First-principles data

At the r2SCAN+rVV10 level, Ba2ZnHfS5 in Cmc21, orthorhombic (evaluated at temperature T = 600 K) shows an upper cut-off frequency enclosing 50% of the integrated spectral thermal conductivity κ(ω) for 100 nm grains of 40 1/cm and an upper cut-off frequency enclosing 90% of the integrated spectral thermal conductivity κ(ω) for 100 nm grains of 107 1/cm.

At the DFT (r2SCAN) level, ZnGa4As4S in R3m, rhombohedral (evaluated at temperature T = 300 K) shows an upper cut-off frequency enclosing 50% of the integrated spectral thermal conductivity κ(ω) for 100 nm grains of 76 1/cm and an upper cut-off frequency enclosing 90% of the integrated spectral thermal conductivity κ(ω) for 100 nm grains of 147 1/cm.

At the r2SCAN+rVV10 level, K5CuSb2 in R-3m, rhombohedral (evaluated at temperature T = 300 K) shows an upper cut-off frequency enclosing 50% of the integrated spectral thermal conductivity κ(ω) for 100 nm grains of 32 1/cm and an upper cut-off frequency enclosing 90% of the integrated spectral thermal conductivity κ(ω) for 100 nm grains of 83 1/cm.

According to DFT (r2SCAN), Dy3CuSiS7 in P63 (at 300 K) has an upper cut-off frequency enclosing 50% of the integrated spectral thermal conductivity κ(ω) for 100 nm grains of 44 1/cm and an upper cut-off frequency enclosing 90% of the integrated spectral thermal conductivity κ(ω) for 100 nm grains of 118 1/cm.

At the DFT (r2SCAN) level, Ca2YSbO6 in Pc, monoclinic (evaluated at temperature T = 300 K) shows an upper cut-off frequency enclosing 50% of the integrated spectral thermal conductivity κ(ω) for 100 nm grains of 88 1/cm and an upper cut-off frequency enclosing 90% of the integrated spectral thermal conductivity κ(ω) for 100 nm grains of 393 1/cm.

At the DFT (r2SCAN) level, ScAs3O9 in Cc, monoclinic (evaluated at temperature T = 300 K) shows an upper cut-off frequency enclosing 50% of the integrated spectral thermal conductivity κ(ω) for 100 nm grains of 44 1/cm and an upper cut-off frequency enclosing 90% of the integrated spectral thermal conductivity κ(ω) for 100 nm grains of 212 1/cm.

At the DFT (r2SCAN) level, TbB3O6 in Pbcn (at 600 K) shows an upper cut-off frequency enclosing 50% of the integrated spectral thermal conductivity κ(ω) for 100 nm grains of 112 1/cm and an upper cut-off frequency enclosing 90% of the integrated spectral thermal conductivity κ(ω) for 100 nm grains of 854 1/cm.

At the DFT (r2SCAN) level, Ga2SiS in I-42d (at 300 K) shows an upper cut-off frequency enclosing 50% of the integrated spectral thermal conductivity κ(ω) for 100 nm grains of 68 1/cm and an upper cut-off frequency enclosing 90% of the integrated spectral thermal conductivity κ(ω) for 100 nm grains of 130 1/cm.

According to DFT (r2SCAN), Lu5Y3O12 in I212121, orthorhombic (evaluated at temperature T = 300 K) has an upper cut-off frequency enclosing 50% of the integrated spectral thermal conductivity κ(ω) for 100 nm grains of 68 1/cm and an upper cut-off frequency enclosing 90% of the integrated spectral thermal conductivity κ(ω) for 100 nm grains of 127 1/cm.

At the DFT (r2SCAN) level, BaNbVO6 in P3, trigonal (evaluated at temperature T = 300 K) shows an upper cut-off frequency enclosing 50% of the integrated spectral thermal conductivity κ(ω) for 100 nm grains of 57 1/cm and an upper cut-off frequency enclosing 90% of the integrated spectral thermal conductivity κ(ω) for 100 nm grains of 224 1/cm.

At the r2SCAN+rVV10 level, GeP2S6 in R3, rhombohedral (evaluated at temperature T = 300 K) shows an upper cut-off frequency enclosing 50% of the integrated spectral thermal conductivity κ(ω) for 100 nm grains of 61 1/cm and an upper cut-off frequency enclosing 90% of the integrated spectral thermal conductivity κ(ω) for 100 nm grains of 105 1/cm.

At the DFT (r2SCAN) level, GaTiSbO6 in P42nm, tetragonal (evaluated at temperature T = 300 K) shows an upper cut-off frequency enclosing 50% of the integrated spectral thermal conductivity κ(ω) for 100 nm grains of 112 1/cm and an upper cut-off frequency enclosing 90% of the integrated spectral thermal conductivity κ(ω) for 100 nm grains of 277 1/cm.

At the DFT (r2SCAN) level, CuSbO3F in P-1, triclinic (evaluated at temperature T = 300 K) shows an upper cut-off frequency enclosing 50% of the integrated spectral thermal conductivity κ(ω) for 100 nm grains of 76 1/cm and an upper cut-off frequency enclosing 90% of the integrated spectral thermal conductivity κ(ω) for 100 nm grains of 251 1/cm.

At the r2SCAN+rVV10 level, GeSbP in Pm, monoclinic (evaluated at temperature T = 300 K) shows an upper cut-off frequency enclosing 50% of the integrated spectral thermal conductivity κ(ω) for 100 nm grains of 63 1/cm and an upper cut-off frequency enclosing 90% of the integrated spectral thermal conductivity κ(ω) for 100 nm grains of 132 1/cm.

At the DFT (r2SCAN) level, ordered MgSe0.5S0.5 in P3m1, trigonal (evaluated at temperature T = 300 K) shows an upper cut-off frequency enclosing 50% of the integrated spectral thermal conductivity κ(ω) for 100 nm grains of 85 1/cm and an upper cut-off frequency enclosing 90% of the integrated spectral thermal conductivity κ(ω) for 100 nm grains of 156 1/cm.

According to DFT (r2SCAN), tetragonal Lu2Ge2O7 (evaluated at temperature T = 300 K) has an upper cut-off frequency enclosing 50% of the integrated spectral thermal conductivity κ(ω) for 100 nm grains of 62 1/cm and an upper cut-off frequency enclosing 90% of the integrated spectral thermal conductivity κ(ω) for 100 nm grains of 122 1/cm.